Calculated properties

compound & symmetry & theory & remark & result \\
\hline
tantalum vanadium selenide (TaVSe5) & Cmmm & PET-MAD-S 1.6 (machine-learned potential) & - & volume of the conventional unit cell (28 atoms) 1035 Å³ \\
Rh-Al compound Rh3Al & I4/mmm & PBEsol & - & cell volume V 108.0 Å³; number of atoms in the cell 8; volume per atom 13.50 Å³ \\
ScGa3Al2N6 & P3m1 & PET-MAD-S 1.6+D3(BJ) (machine-learned potential) & - & cell volume 137.2 Å³; number of formula units Z 1; volume per atom 11.43 Å³ \\
Au-Ag-Sn compound AuAgSn4 & Imma & PET-OMat-S (machine-learned potential) & doubtful: it relaxed to a cell whose proportions differ from the given one's by over 8% & volume of the conventional unit cell 1252 Å³; number of formula units Z 8 \\
antifluorite dilithium telluride & - & r2SCAN+rVV10 & - & cell volume V (12 atoms) 272.4 Å³ \\
B19 WIr & Pmma & r2SCAN & - & unit-cell volume 59.49 Å³; number of atoms in the cell 4 \\
Mg3PN3 & P6_3/mmc & PET-OMat-S (machine-learned potential) & - & unit cell volume (14 atoms) 188.8 Å³; volume per atom 13.48 Å³ \\
WC-type vanadium mononitride & - & r2SCAN & - & volume of the unit cell (Z = 1) 16.96 Å³ \\
copper(II) selenate & Cmcm & CHGNet 0.3.0 (machine-learned potential) & - & volume of the unit cell 301.2 Å³; number of formula units Z 4; volume per atom 12.55 Å³ \\
K3NaNb4O12 & Im-3m & PBEsol & - & unit-cell volume 502.5 Å³; number of atoms in the cell 40 \\
calcium gold germanide (CaAuGe) & P-6m2 & optB86b-vdW+U & - & volume of the conventional unit cell 63.92 Å³; number of formula units Z 1; volume per atom 21.31 Å³ \\
Ba2Sr2Pd & P4/mmm & rMS-RPBEl & - & unit-cell volume (Z = 1) 254.7 Å³; volume per atom 50.94 Å³ \\
Zr-Ta compound Zr2Ta & P-3m1 & r2SCAN & - & cell volume (3 atoms) 63.15 Å³ \\
Cu2SnGeO6 & R3 & SevenNet-l3i5+D3(BJ) (machine-learned potential) & - & volume of the conventional unit cell (hexagonal axes) 314.0 Å³; number of formula units Z 3 \\
zirconium oxide & P4/nbm & r2SCAN & - & unit cell volume 134.1 Å³; number of formula units Z 4 \\
scandium tantalum sulfide (ScTa3S6) & P6_322 & r2SCAN & - & volume of the conventional unit cell 375.2 Å³; number of formula units Z 2 \\
EuSO4·H2O & P1 & r2SCAN & - & cell volume V (Z = 1) 106.7 Å³ \\
K-Sr-Tl-Sn compound K3SrTlSn3 & Cc & r2SCAN & - & unit cell volume (32 atoms) 1204 Å³ \\
RbKBrI & P4/mmm & PET-OMat-S+D3(BJ) (machine-learned potential) & - & volume of the unit cell 169.7 Å³; number of formula units Z 1 \\
Mo-Ru compound MoRu3 & Pmm2 & r2SCAN & - & unit cell volume (Z = 1) 55.96 Å³ \\
platinum nickel germanide (PtNiGe3) & P3m1 & PET-OMat-S (machine-learned potential) & - & unit cell volume (5 atoms) 84.08 Å³; volume per atom 16.82 Å³ \\
wurtzite gallium(III) antimonide & P6_3mc & MACE-MPA-0+D3(BJ) (machine-learned potential) & - & unit cell volume (Z = 2) 114.5 Å³ \\
lead mercury zinc sulfide (PbHg7Zn8S16) & P1 & r2SCANh & - & volume of the unit cell (Z = 1) 732.5 Å³ \\
lithium cobalt gallium oxide (LiCo2GaO4) & C2/m & PBEsol & - & unit cell volume (Z = 2) 150.6 Å³ \\
tantalum titanium carbide (Ta2TiC3) & Immm & PET-MAD-S 1.6 (machine-learned potential) & - & cell volume V 129.6 Å³; number of atoms in the cell 12 \\
C6H10O6 & C2 & r2SCAN+rVV10 & - & unit cell volume (Z = 2) 378.0 Å³ \\
CuSiBiS & R3m & HSE06 & - & unit cell volume (hexagonal axes, 12 atoms) 281.8 Å³; volume per atom 23.48 Å³ \\
CdZn2STe2 & I-4m2 & PBEsol & - & cell volume (Z = 2) 319.3 Å³ \\
W-Ir-Pt compound W2IrPt & P4/mmm & PBEsol & - & unit cell volume (4 atoms) 59.60 Å³; volume per atom 14.90 Å³ \\
lutetium nickel borocarbide & I4/mmm & PBEsol & - & unit cell volume 123.3 Å³; number of atoms in the cell 12 \\
SnSeTe & C2/m & PBEsol & - & unit cell volume 328.3 Å³; number of atoms in the cell 12 \\
In3Ba2SrAsSb2 & Amm2 & PBEsol & - & cell volume 567.7 Å³; number of atoms in the cell 18 \\